Calculated properties

We ran RPA, on RPBE's structures on a (0001)-oriented Ga4Pd6Sr surface (P-6m2, No. 187) (sites: 1) and found that its adsorption energy of O in the RPA is -0.85 eV, its adsorption energy of CO in the RPA is -0.94 eV and its adsorption energy of O less that of CO in the RPA is 0.09 eV.